First-principles data

Rb2CuP in Cmcm; r²SCAN+rVV10; unit-cell volume 454.7 Å³; number of atoms in the cell 16; volume per atom 28.42 Å³
BiGeNbSe6 in P-1; r²SCAN+rVV10; unit-cell volume 1912 Å³; number of atoms in the cell 72
TiCrC2 in P4/mmm; PBE; unit-cell volume 37.63 Å³; number of formula units Z 1
ThPtSn in Pnma; r²SCAN; unit-cell volume 281.2 Å³; number of atoms in the cell 12
KCu5V3O13 in P-1; r²SCAN; unit-cell volume 525.8 Å³; number of formula units Z 2
La2HfO5 in Pnma; r²SCAN; unit-cell volume 497.3 Å³; number of formula units Z 4
CuSiO3 in Pmn2_1; PBE+D3(BJ); unit-cell volume (10 atoms) 121.9 Å³
bismuthinite (Bi2S3) in Pnma; r²SCAN; unit-cell volume (20 atoms) 521.2 Å³; volume per atom 26.06 Å³
FeCl3 in Immm; r²SCAN+U+rVV10; unit-cell volume 178.1 Å³; number of atoms in the cell 8
ZnHfTeO6 in P312; r²SCANh; unit-cell volume (Z = 1) 101.7 Å³
SrAgPb in P-6m2; r²SCAN; unit-cell volume (Z = 2) 172.1 Å³
Co2IrPd in R-3m; r²SCAN; unit-cell volume (hexagonal axes) 156.1 Å³; number of atoms in the cell 12; volume per atom 13.01 Å³
Cu4SnO5 in I4/m; MACE-MPA-0 (machine-learned potential); unit-cell volume 223.7 Å³; number of atoms in the cell 20
Cs2PtHg in P-3m1; r²SCAN; unit-cell volume 163.8 Å³; number of atoms in the cell 4
InTeI in P21/c; r²SCAN+rVV10; unit-cell volume (Z = 4) 468.0 Å³
Ca3At2I4 in P-1; HSE06+D3; unit-cell volume 388.5 Å³; number of formula units Z 1
NbRu2Ag in P4/mmm; PET-OMat-S (machine-learned potential); unit-cell volume 61.96 Å³; number of formula units Z 1; volume per atom 15.49 Å³
Li3NbS4 in P-43m; r²SCAN; unit-cell volume (Z = 1) 223.3 Å³
wurtzite InAs in P6_3mc; PBEsol+D3(BJ); unit-cell volume 111.4 Å³; number of formula units Z 2
WRh2Al in I4/mmm; r²SCAN; unit-cell volume (8 atoms) 113.9 Å³; volume per atom 14.24 Å³
Li3AgSn2O6 in P2_1; HSE06; unit-cell volume 327.6 Å³; number of atoms in the cell 24
LiAsF6 in R-3; r²SCAN+rVV10; unit-cell volume (hexagonal axes) 263.5 Å³; number of formula units Z 3
Ba4SbBr5 in C2/m; SevenNet-l3i5 (machine-learned potential); unit-cell volume 856.1 Å³; number of formula units Z 2
LaMgPd4Zn2 in R-3m; r²SCAN; unit-cell volume (hexagonal axes, Z = 3) 423.6 Å³